DFT results

HSE06 with spin–orbit coupling gives p-type carriers in Ag4 Sb2 Sr1 (R-3m) a maximum power factor per unit relaxation time (PF/τ) at 300 K of 0.93 ×10¹⁰ W/(m K² s) and a maximum power factor per unit relaxation time (PF/τ) at 600 K of 2.2 ×10¹⁰ W/(m K² s). HSE06 with spin–orbit coupling predicts that p-type carriers in H4 Na1 O8 P1 S1 (P2<sub>1</sub>) (remark: The holes are so heavy that they may hop rather than move in bands, which the calculation assumes) has a maximum power factor per unit relaxation time (PF/τ) at 300 K of 6.1 ×10¹⁰ W/(m K² s), a maximum power factor per unit relaxation time (PF/τ) at 600 K of 5.7 ×10¹⁰ W/(m K² s) and a maximum power factor per unit relaxation time (PF/τ) at 900 K of 5.4 ×10¹⁰ W/(m K² s). r2SCAN with spin–orbit coupling predicts that n-type carriers in Ba1 Sn3 Te4 (Cmmm) (remark: The undoped crystal's own electrons and holes change the coefficient by 10 μV/K or more up to 10¹⁸ per cm³ at 600 K and up to 10¹⁹ at 900 K, and the second set's often at heavier doping and lower temperature too. Those values hang on the gap, and on giving electrons and holes the same relaxation time. r2SCAN usually makes a gap too narrow. HSE06 gives these bands a gap of 0.41 eV) has a maximum power factor divided by relaxation time at 300 K with a Seebeck coefficient magnitude of at least 100 μV/K of 2.9 ×10¹⁰ W/(m K² s) and a maximum power factor divided by relaxation time at 600 K with a Seebeck coefficient magnitude of at least 100 μV/K of 47 ×10¹⁰ W/(m K² s). HSE06 with spin–orbit coupling predicts that n-type carriers in Ga2 Mg1 Te4 (I-4) has a maximum power factor per unit relaxation time (PF/τ) at 300 K of 12 ×10¹⁰ W/(m K² s), a maximum power factor per unit relaxation time (PF/τ) at 600 K of 37 ×10¹⁰ W/(m K² s) and a maximum power factor per unit relaxation time (PF/τ) at 900 K of 62 ×10¹⁰ W/(m K² s). r2SCAN with spin–orbit coupling gives n-type carriers in Ca1 F8 Sr3 (I4/mmm) a maximum power factor per unit relaxation time (PF/τ) at 300 K of 3.1 ×10¹⁰ W/(m K² s), a maximum power factor per unit relaxation time (PF/τ) at 600 K of 8.5 ×10¹⁰ W/(m K² s) and a maximum power factor per unit relaxation time (PF/τ) at 900 K of 15 ×10¹⁰ W/(m K² s). r2SCAN with spin–orbit coupling gives electrons in Y2Se3 (Fddd) a maximum power factor per unit relaxation time (PF/τ) at 300 K of 11 ×10¹⁰ W/(m K² s), a maximum power factor per unit relaxation time (PF/τ) at 600 K of 28 ×10¹⁰ W/(m K² s) and a maximum power factor per unit relaxation time (PF/τ) at 900 K of 45 ×10¹⁰ W/(m K² s). HSE06 with spin–orbit coupling gives n-type carriers in C<sub>2</sub>H<sub>3</sub>KN<sub>8</sub>O<sub>2</sub> (P-1) a maximum power factor per unit relaxation time (PF/τ) at 300 K of 7.6 ×10¹⁰ W/(m K² s), a maximum power factor per unit relaxation time (PF/τ) at 600 K of 9.0 ×10¹⁰ W/(m K² s) and a maximum power factor per unit relaxation time (PF/τ) at 900 K of 8.2 ×10¹⁰ W/(m K² s). r2SCAN with spin–orbit coupling predicts that n-type carriers in In2 S5 (Cc) has a maximum power factor per unit relaxation time (PF/τ) at 300 K of 2.3 ×10¹⁰ W/(m K² s), a maximum power factor per unit relaxation time (PF/τ) at 600 K of 6.1 ×10¹⁰ W/(m K² s) and a maximum power factor per unit relaxation time (PF/τ) at 900 K of 11 ×10¹⁰ W/(m K² s). r2SCAN with spin–orbit coupling gives p-type carriers in scheelite-type SmAsO<sub>4</sub> a maximum power factor per unit relaxation time (PF/τ) at 300 K of 19 ×10¹⁰ W/(m K² s), a maximum power factor per unit relaxation time (PF/τ) at 600 K of 30 ×10¹⁰ W/(m K² s) and a maximum power factor per unit relaxation time (PF/τ) at 900 K of 33 ×10¹⁰ W/(m K² s). r2SCAN with spin–orbit coupling gives n-type carriers in Al4 Ba3 O9 (P-1) a maximum power factor per unit relaxation time (PF/τ) at 300 K of 2.8 ×10¹⁰ W/(m K² s), a maximum power factor per unit relaxation time (PF/τ) at 600 K of 7.4 ×10¹⁰ W/(m K² s) and a maximum power factor per unit relaxation time (PF/τ) at 900 K of 12 ×10¹⁰ W/(m K² s). r2SCAN with spin–orbit coupling predicts that n-type carriers in Ir1 Sb1 Se1 (Pca2<sub>1</sub>) (remark: The undoped crystal's own electrons and holes change the coefficient by 10 μV/K or more up to 10¹⁸ per cm³ at 900 K, and the second set's often at heavier doping and lower temperature too. Those values hang on the gap, and on giving electrons and holes the same relaxation time. r2SCAN usually makes a gap too narrow. HSE06 gives these bands a gap of 1.55 eV) has a maximum power factor per unit relaxation time (PF/τ) at 300 K of 6.9 ×10¹⁰ W/(m K² s), a maximum power factor per unit relaxation time (PF/τ) at 600 K of 24 ×10¹⁰ W/(m K² s) and a maximum power factor per unit relaxation time (PF/τ) at 900 K of 47 ×10¹⁰ W/(m K² s). HSE06 with spin–orbit coupling predicts that holes in Ag2Al2Te3Se (C2) has a maximum power factor divided by relaxation time at 300 K with a Seebeck coefficient magnitude of at least 100 μV/K of 5.1 ×10¹⁰ W/(m K² s). HSE06 with spin–orbit coupling gives p-type carriers in Be1 Hg3 Se4 (I-42m) a maximum power factor divided by relaxation time at 300 K with a Seebeck coefficient magnitude of at least 100 μV/K of 6.3 ×10¹⁰ W/(m K² s) and a maximum power factor divided by relaxation time at 600 K with a Seebeck coefficient magnitude of at least 100 μV/K of 25 ×10¹⁰ W/(m K² s). r2SCAN with spin–orbit coupling gives n-type carriers in Cl1 O3 Tl1 (R3m) a maximum power factor per unit relaxation time (PF/τ) at 300 K of 24 ×10¹⁰ W/(m K² s), a maximum power factor per unit relaxation time (PF/τ) at 600 K of 57 ×10¹⁰ W/(m K² s) and a maximum power factor per unit relaxation time (PF/τ) at 900 K of 78 ×10¹⁰ W/(m K² s). r2SCAN with spin–orbit coupling gives electrons in Hg2CdSeS2 (Cmc21) (remark: The undoped crystal's own electrons and holes change the coefficient by 10 μV/K or more up to 10¹⁸ per cm³ at 600 K and up to 10¹⁸ at 900 K, and the second set's often at heavier doping and lower temperature too. Those values hang on the gap, and on giving electrons and holes the same relaxation time. r2SCAN usually makes a gap too narrow. HSE06 gives these bands a gap of 0.79 eV) a maximum power factor per unit relaxation time (PF/τ) at 300 K of 0.74 ×10¹⁰ W/(m K² s), a maximum power factor per unit relaxation time (PF/τ) at 600 K of 2.2 ×10¹⁰ W/(m K² s) and a maximum power factor per unit relaxation time (PF/τ) at 900 K of 4.3 ×10¹⁰ W/(m K² s). HSE06 with spin–orbit coupling predicts that p-type carriers in Ga1 S3 Sc1 (Pnma) has a maximum power factor per unit relaxation time (PF/τ) at 300 K of 12 ×10¹⁰ W/(m K² s), a maximum power factor per unit relaxation time (PF/τ) at 600 K of 27 ×10¹⁰ W/(m K² s) and a maximum power factor per unit relaxation time (PF/τ) at 900 K of 40 ×10¹⁰ W/(m K² s). HSE06 with spin–orbit coupling gives p-type carriers in half-Heusler NbCoSn a maximum power factor per unit relaxation time (PF/τ) at 300 K of 66 ×10¹⁰ W/(m K² s), a maximum power factor per unit relaxation time (PF/τ) at 600 K of 140 ×10¹⁰ W/(m K² s) and a maximum power factor per unit relaxation time (PF/τ) at 900 K of 170 ×10¹⁰ W/(m K² s). HSE06 with spin–orbit coupling gives holes in Li3Ba2NbN4 (C2/c) a maximum power factor per unit relaxation time (PF/τ) at 300 K of 21 ×10¹⁰ W/(m K² s). r2SCAN with spin–orbit coupling gives p-type carriers in Au2 Mg1 O4 Pt1 (P2/m) (remark: The undoped crystal's own electrons and holes change the coefficient by 10 μV/K or more up to 10¹⁹ per cm³ at 300 K, up to 10¹⁹ at 600 K and up to 10²⁰ at 900 K, and the second set's often at heavier doping and lower temperature too. Those values hang on the gap, and on giving electrons and holes the same relaxation time. r2SCAN usually makes a gap too narrow. HSE06 gives these bands a gap of 0.75 eV) a maximum power factor per unit relaxation time (PF/τ) at 300 K of 4.2 ×10¹⁰ W/(m K² s), a maximum power factor per unit relaxation time (PF/τ) at 600 K of 11 ×10¹⁰ W/(m K² s) and a maximum power factor per unit relaxation time (PF/τ) at 900 K of 26 ×10¹⁰ W/(m K² s). HSE06 with spin–orbit coupling predicts that n-type carriers in Cd2 Se1 Te3 Zn2 (C2) has a maximum power factor per unit relaxation time (PF/τ) at 300 K of 1.3 ×10¹⁰ W/(m K² s), a maximum power factor per unit relaxation time (PF/τ) at 600 K of 3.6 ×10¹⁰ W/(m K² s) and a maximum power factor per unit relaxation time (PF/τ) at 900 K of 6.5 ×10¹⁰ W/(m K² s). r2SCAN with spin–orbit coupling gives p-type carriers in α-NaFeO2-type KBiSe<sub>2</sub> (remark: The undoped crystal's own electrons and holes change the coefficient by 10 μV/K or more up to 10¹⁹ per cm³ at 900 K, and the second set's often at heavier doping and lower temperature too. Those values, of which some even have their sign reversed, hang on the gap, and on giving electrons and holes the same relaxation time. r2SCAN usually makes a gap too narrow. HSE06 gives these bands a gap of 1.17 eV) a maximum power factor per unit relaxation time (PF/τ) at 300 K of 50 ×10¹⁰ W/(m K² s), a maximum power factor per unit relaxation time (PF/τ) at 600 K of 75 ×10¹⁰ W/(m K² s) and a maximum power factor per unit relaxation time (PF/τ) at 900 K of 81 ×10¹⁰ W/(m K² s). HSE06 with spin–orbit coupling gives n-type carriers in Ba1 Hf1 O6 Sn1 Sr1 (F-43m) a maximum power factor divided by relaxation time at 600 K with a Seebeck coefficient magnitude of at least 100 μV/K of 6.7 ×10¹⁰ W/(m K² s) and a maximum power factor divided by relaxation time at 900 K with a Seebeck coefficient magnitude of at least 100 μV/K of 16 ×10¹⁰ W/(m K² s). HSE06 with spin–orbit coupling predicts that p-type carriers in P3 Sr1 (C2/m) has a maximum power factor per unit relaxation time (PF/τ) at 300 K of 14 ×10¹⁰ W/(m K² s), a maximum power factor per unit relaxation time (PF/τ) at 600 K of 26 ×10¹⁰ W/(m K² s) and a maximum power factor per unit relaxation time (PF/τ) at 900 K of 33 ×10¹⁰ W/(m K² s). r2SCAN with spin–orbit coupling predicts that p-type carriers in F5 N2 Sb1 (Immm) (remark: The holes are so heavy that they may hop rather than move in bands, which the calculation assumes) has a maximum power factor per unit relaxation time (PF/τ) at 300 K of 14 ×10¹⁰ W/(m K² s), a maximum power factor per unit relaxation time (PF/τ) at 600 K of 12 ×10¹⁰ W/(m K² s) and a maximum power factor per unit relaxation time (PF/τ) at 900 K of 9.2 ×10¹⁰ W/(m K² s).